DFT results

Within r²SCAN + spin-orbit coupling, holes in gold monosulfide [C2/m] (remark: The undoped crystal's own electrons and holes change the coefficient by 10 μV/K or more up to 10¹⁸ per cm³ at 600 K and up to 10¹⁹ at 900 K, and the second set's often at heavier doping and lower temperature too. Those values, of which some even have their sign reversed, hang on the gap, and on giving electrons and holes the same relaxation time. r2SCAN usually makes a gap too narrow. HSE06 gives these bands a gap of 1.00 eV) is found to have a S (300 K, doping 1e+18 cm⁻³) of 559 μV/K, a S (300 K, doping 1e+19 cm⁻³) of 363 μV/K, a S (300 K, doping 1e+20 cm⁻³) of 179 μV/K and a S (300 K, doping 1e+21 cm⁻³) of 55 μV/K. Within HSE06 + spin-orbit coupling, mobile electrons in HfGeTe [P4/nmm] is found to have a S (300 K, doping 1e+20 cm⁻³) of -2 μV/K and a S (300 K, doping 1e+21 cm⁻³) of 1 μV/K. Electrons in InSbS [C2/m] was studied in r²SCAN + spin-orbit coupling, where its S (300 K, doping 1e+18 cm⁻³) equals -353 μV/K, its S (300 K, doping 1e+19 cm⁻³) equals -170 μV/K, its S (300 K, doping 1e+20 cm⁻³) equals -52 μV/K and its S (300 K, doping 1e+21 cm⁻³) equals -43 μV/K. Mobile electrons in Te₄O₉ [R3̄] was studied in r²SCAN + spin-orbit coupling, where its S (300 K, doping 1e+18 cm⁻³) equals -516 μV/K, its S (300 K, doping 1e+19 cm⁻³) equals -320 μV/K, its S (300 K, doping 1e+20 cm⁻³) equals -141 μV/K and its S (300 K, doping 1e+21 cm⁻³) equals -37 μV/K. Within HSE06 + spin-orbit coupling, mobile electrons in Ba₂HfSnO₆ [Fm3̄m] is found to have a S (300 K, doping 1e+18 cm⁻³) of -364 μV/K, a S (300 K, doping 1e+19 cm⁻³) of -178 μV/K, a S (300 K, doping 1e+20 cm⁻³) of -68 μV/K and a S (300 K, doping 1e+21 cm⁻³) of -34 μV/K. Holes in ScGaS₃ [Pnma] was studied in r²SCAN + spin-orbit coupling, where its S (300 K, doping 1e+18 cm⁻³) equals 585 μV/K, its S (300 K, doping 1e+19 cm⁻³) equals 389 μV/K, its S (300 K, doping 1e+20 cm⁻³) equals 210 μV/K and its S (300 K, doping 1e+21 cm⁻³) equals 81 μV/K. Within r²SCAN + spin-orbit coupling, mobile electrons in BiInSe₂ [C2/m] (remark: The undoped crystal's own electrons and holes change the coefficient by 10 μV/K or more up to 10²⁰ per cm³ at 300 K, up to 10²⁰ at 600 K and up to 10²⁰ at 900 K, and the second set's often at heavier doping and lower temperature too. Those values, of which some even have their sign reversed, hang on the overlap, and on giving electrons and holes the same relaxation time. r2SCAN can close a real gap. HSE06 gives these bands no gap) is found to have a S (300 K, doping 1e+18 cm⁻³) of 21 μV/K, a S (300 K, doping 1e+19 cm⁻³) of 20 μV/K, a S (300 K, doping 1e+20 cm⁻³) of 4 μV/K and a S (300 K, doping 1e+21 cm⁻³) of -18 μV/K. Holes in Sr2NbN3 [C2/c] was studied in HSE06 + spin-orbit coupling, where its S (300 K, doping 1e+18 cm⁻³) equals 647 μV/K, its S (300 K, doping 1e+19 cm⁻³) equals 450 μV/K, its S (300 K, doping 1e+20 cm⁻³) equals 260 μV/K and its S (300 K, doping 1e+21 cm⁻³) equals 102 μV/K.